DFT results

| Compound | Space group | Theory | C_V at 50 K [J/(mol K)] | C_V at 100 K [J/(mol K)] | C_V at 200 K [J/(mol K)] | C_V at 298 K [J/(mol K)] | C_V at 600 K [J/(mol K)] | C_V at 1000 K [J/(mol K)] |
|---|---|---|---|---|---|---|---|---|
| Mg2SnSiN4 | I-42m, tetragonal | r²SCAN | 11.2 | 38.4 | 93.6 | 132.8 | 177.6 | 191.2 |
| InVF3 | Pm-3m, cubic | r2SCAN+U | 44.0 | 75.0 | 102.5 | 112.5 | 121.5 | 123.5 |
| AgTiTeO6 | C2/c, monoclinic | r²SCAN | 27.0 | 66.6 | 128.7 | 166.5 | 206.1 | 217.8 |
| IrO2F | Cc, monoclinic | r²SCAN | 10.0 | 29.2 | 59.2 | 74.8 | 92.0 | 96.8 |
| HgCdTe2 | R3m, rhombohedral | r2SCAN+rVV10 | 57.6 | 83.6 | 95.2 | 97.6 | 99.2 | 99.6 |
| YInBr6 | C2, monoclinic | r2SCAN+rVV10 | 100.0 | 156.8 | 186.4 | 193.6 | 198.4 | 199.2 |
| MgCr2V2S8 | Imm2 | r²SCAN | 48 | 142 | 250 | 286 | 315 | 321 |
| strontium scandate (SrSc2O4) | Cmcm, orthorhombic | r²SCAN | 14.0 | 51.1 | 111.3 | 139.3 | 164.5 | 170.8 |